Computed values

La2NiCoO6 in R-3; r2SCAN+U; single-axis rms displacement u_rms (La, 0 K): 0.033 Å; single-axis rms displacement u_rms (Ni, 0 K): 0.036 Å; single-axis rms displacement u_rms (Co, 0 K): 0.033 Å; single-axis rms displacement u_rms (O, 0 K): 0.059 Å
monoclinic CaCrO(AsO₄) in C2/c; r2SCAN+U; single-axis rms displacement u_rms (Ca, 0 K): 0.051 Å; single-axis rms displacement u_rms (Cr, 0 K): 0.037 Å; single-axis rms displacement u_rms (As, 0 K): 0.034 Å; single-axis rms displacement u_rms (O, 0 K): 0.056 Å
trigonal BaSi₄O₉ in P321; DFT (r2SCAN); single-axis rms displacement u_rms (Ba, 0 K): 0.038 Å; single-axis rms displacement u_rms (Si, 0 K): 0.039 Å; single-axis rms displacement u_rms (O, 0 K): 0.052 Å
monoclinic MgMnGe₂O₆ in C2/c; r2SCAN+U; single-axis rms displacement u_rms (Mg, 0 K): 0.050 Å; single-axis rms displacement u_rms (Mn, 0 K): 0.044 Å; single-axis rms displacement u_rms (Ge, 0 K): 0.035 Å; single-axis rms displacement u_rms (O, 0 K): 0.055 Å